Computed values

Calculations on rhombohedral Ag2TeF6 (space group #148) with r²SCAN+D3(BJ) yield a volume of the unit cell (hexagonal axes, 27 atoms) of 398.9 Å³ and a volume per atom of 14.78 Å³.

Calculations on tetragonal NaLiMg2N2 (space group #129) with DFT-r2SCAN yield a unit cell volume (12 atoms) of 146.3 Å³.

Calculations on AlIn2GaO6 (space group R3) with DFT-PBE yield a unit cell volume (hexagonal axes) of 340.8 Å³, a number of atoms in the cell of 30 and a volume per atom of 11.36 Å³.

With MACE-MPA-0 (machine-learned potential), we obtain for orthorhombic V3Fe4Ga (space group #47) a unit cell volume of 95.01 Å³ and a number of atoms in the cell of 8.

Calculations on hexagonal CuAg (space group #187) with TPSS yield a unit cell volume of 28.99 Å³, a number of formula units Z of 1 and a volume per atom of 14.49 Å³.

Calculations on tetragonal WGeO4 (space group #123) with DFT-r2SCAN yield a unit cell volume (Z = 1) of 57.74 Å³.

Calculations on hexagonal TaCoIr (space group #194) with r²SCAN+rVV10 yield a cell volume (6 atoms) of 81.99 Å³.

With r²SCAN+rVV10, we obtain for monoclinic AgBr5 (space group #11) a volume of the unit cell (Z = 2) of 410.4 Å³ and a volume per atom of 34.20 Å³.

Calculations on tetragonal W2IrRu (space group #123) with DFT-PBEsol yield a conventional cell volume (4 atoms) of 58.54 Å³.

With DFT-PBEsol, we obtain for SrTa2O6 (space group Pnma) a volume of the unit cell of 469.8 Å³ and a number of formula units Z of 4.

Calculations on rhombohedral Mg3Pt3In (space group #166) with DFT-r2SCAN yield a unit cell volume (hexagonal axes) of 379.7 Å³ and a number of atoms in the cell of 21.

Calculations on TaAgCu2 (space group P4/mmm) with OFR2 yield a volume of the unit cell (4 atoms) of 57.55 Å³.

Calculations on monoclinic Sc4PtSi4 (space group #12) with DFT-r2SCAN yield a cell volume V (18 atoms) of 315.0 Å³ and a volume per atom of 17.50 Å³.

With DFT-r2SCAN, we obtain for orthorhombic Ra8Hg4Sn3Bi (space group #25) a volume of the unit cell of 686.2 Å³ and a number of formula units Z of 1.

Calculations on tetragonal Rb10CuAuO4Te2 (space group #139) with BEEF-vdW yield a cell volume V of 1285 Å³ and a number of atoms in the cell of 36.

With DFT-PBEsol, we obtain for cubic TiNbRu2 (space group #225) a unit cell volume of 237.3 Å³ and a number of atoms in the cell of 16.

With MACE-MPA-0 (machine-learned potential), we obtain for rhombohedral Au2Cu3 (space group #166) a unit cell volume (hexagonal axes) of 231.6 Å³, a number of formula units Z of 3 and a volume per atom of 15.44 Å³.

With DFT-HSE06, we obtain for orthorhombic Pb4S3Se (space group #59) a unit cell volume of 436.1 Å³ and a number of formula units Z of 2.

With r²SCAN+D3, we obtain for LuAu2 (space group I4/mmm) a conventional cell volume of 116.6 Å³ and a number of formula units Z of 2.

Calculations on KYTe2 (space group P63/mmc) with r²SCAN+rVV10 yield a cell volume of 280.6 Å³ and a number of formula units Z of 2.

Calculations on tetragonal Sc2FeZn4Ge2 (space group #139) with MACE-MPA-0 (machine-learned potential) yield a volume of the conventional unit cell of 313.3 Å³ and a number of formula units Z of 2.

Calculations on cubic PtCu2 (space group #225) with DFT-PBEsol yield a unit-cell volume (Z = 4) of 186.4 Å³.

Calculations on orthorhombic Pb2ZrTiO6 (space group #25) with DFT-PBE yield a cell volume V of 143.4 Å³ and a number of atoms in the cell of 10.

Calculations on Os5ZnAl7 (space group I4mm) with DFT-r2SCAN yield a unit cell volume of 356.7 Å³ and a number of atoms in the cell of 26.

Calculations on rhombohedral IrNi2AgO6 (space group #146) with r²SCAN+rVV10 (remark: doubtful) yield a conventional cell volume (hexagonal axes, Z = 3) of 314.2 Å³.

With PET-OMat-S (machine-learned potential), we obtain for orthorhombic In5As3SO2 (space group #25) a unit cell volume of 300.7 Å³ and a number of formula units Z of 1.

With r²SCAN+rVV10, we obtain for NaZr2B5 (space group R-3m) a volume of the conventional unit cell (hexagonal axes, Z = 6) of 562.6 Å³ and a volume per atom of 11.72 Å³.

Calculations on tetragonal Ba2MgF6 (space group #139) with PET-OMat-S+D3(BJ) (machine-learned potential) yield a unit-cell volume of 274.1 Å³ and a number of formula units Z of 2.

With r²SCAN+rVV10, we obtain for orthorhombic AuIn3Te5 (space group #21) a conventional cell volume (Z = 4) of 1230 Å³.

Calculations on hexagonal MgTi5 (space group #187) with WC yield a unit cell volume (Z = 1) of 105.0 Å³.

Calculations on tetragonal LaRh2Zn4 (space group #139) with r²SCAN+SOC yield a unit cell volume of 228.4 Å³ and a number of atoms in the cell of 14.

With DFT-r2SCAN, we obtain for hexagonal Ta2MoS6 (space group #193) a unit cell volume of 358.0 Å³, a number of formula units Z of 2 and a volume per atom of 19.89 Å³.